Simulation summary

- B2 PdCu: r²SCAN unit cell volume 26.45 Å³, number of atoms in the cell 2, volume per atom 13.22 Å³
- Sr2CaAl (space group P4mm): HISS unit cell volume (4 atoms) 161.9 Å³, volume per atom 40.48 Å³
- Nb₂MoN₃ (space group Immm): GGA-PBE unit cell volume 127.1 Å³, number of formula units Z 2
- La₃Ni₄P₄O₂ (space group I4/mmm): r²SCAN unit cell volume (26 atoms) 424.8 Å³
- Sc₃Zr₅N₈ (space group R3̄m): r2SCAN+rVV10 unit cell volume (hexagonal axes) 562.6 Å³, number of formula units Z 3, volume per atom 11.72 Å³
- Ba₂GeAsP (space group P2₁/m): r2SCAN+rVV10 unit cell volume (Z = 2) 305.9 Å³
- CsAcAu2Sb2 (space group P-3m1): r2SCAN+rVV10 unit cell volume 194.6 Å³, number of atoms in the cell 6
- Rh₅Au₄ (space group I4/mmm): r²SCAN unit cell volume (Z = 2) 278.1 Å³